First-principles data

Compound  Functional  Remark  Static k value
amorphous Zn42Ge25In17Al16 oxide  DFT (r2SCAN)  a learned potential made the glass  11.954
glassy zinc indium tungsten oxide (In/(Zn+In+W) = 0.13, W/(Zn+In+W) = 0.1)  DFT (r2SCAN)  a learned potential made the glass  14.833
glassy BZnSiO$_{x}$ (B:Zn:Si = 39:39:22)  DFT (r2SCAN)  a learned potential made the glass  6.756
amorphous Hf57Zr19Sc16Ti8 oxide  DFT (r2SCAN)  a learned potential made the glass  20.735
glassy Si-B-O-N (cation ratio Si:B = 53:47, N/(N+O) = 0.35)  DFT (r2SCAN)  a learned potential made the glass  4.906
glassy gallium hafnium tellurium oxide (Ga/(Ga+Hf+Te) = 0.05, Hf/(Ga+Hf+Te) = 0.05)  DFT (r2SCAN)  a learned potential made the glass  23.346
glassy As–Se–S (36 at.% As, 31 at.% Se and 33 at.% S)  DFT (r2SCAN)  a learned potential made the glass  10.054
glassy SiBCaO$_{x}$ (Si:B:Ca = 60:20:20)  DFT (r2SCAN)  a learned potential made the glass  5.578
glassy ZnAlSiO$_{x}$ (Zn:Al:Si = 37:36:27)  DFT (r2SCAN)  a learned potential made the glass  8.231
glassy HfYZrO$_{x}$ (Hf:Y:Zr = 50:31:19)  DFT (r2SCAN)  a learned potential made the glass  21.417
glassy HfTiLaO$_{x}$ (Hf:Ti:La = 61:21:18)  DFT (r2SCAN)  a learned potential made the glass  21.7
glassy aluminum tellurium oxide (Te/(Al+Te) = 0.06)  DFT (r2SCAN)  a learned potential made the glass  9.524